DFT results

When V$_5$Ir (Cmmm) is calculated with r²SCAN, the lowest ω$_{opt}$(Γ) (< 0 if imaginary) is 144.6 cm^-1. When BaAgZn2 (Fm-3m) is calculated with MACE-MPA-0 (machine-learned potential), the lowest ω$_{opt}$(Γ) (< 0 if imaginary) is 43.01 cm^-1. We ran LDA on In$_4$As$_3$Sb (R3m) and found that its lowest ω$_{opt}$(Γ) (< 0 if imaginary) is 30.61 cm^-1. We ran rVV10 on Ge3S5Se (Cm) (+2% biaxial strain in the (001) plane) and found that its lowest ω$_{opt}$(Γ) (< 0 if imaginary) is 61.99 cm^-1. We ran r²SCAN on ScBiO4 (Cmmm) and found that its lowest ω$_{opt}$(Γ) (< 0 if imaginary) is 104.0 cm^-1, its average lattice thermal conductivity at 300 K is 23.02 W/m·K and its mean phonon thermal conductivity κ$_{ph}$ at 300 K, excluding phonon-isotope scattering is 23.04 W/m·K. We ran PET-OMat-S (machine-learned potential) on CuRhPt$_2$Al$_4$ (P4mm) and found that its lowest ω$_{opt}$(Γ) (< 0 if imaginary) is 58.25 cm^-1. When AuSn2 (R-3m) is calculated with GGA-PBEsol, the lowest ω$_{opt}$(Γ) (< 0 if imaginary) is 98.98 cm^-1. We ran GGA-PBEsol on Mg2AlBiO6 (R3) and found that its lowest ω$_{opt}$(Γ) (< 0 if imaginary) is 182.3 cm^-1, its average ε$_∞$ is 4.491, its zero-frequency electronic refractive index (directional average) is 2.119 and its signed birefringence (n$_ε$ − n$_ω$) is -0.173.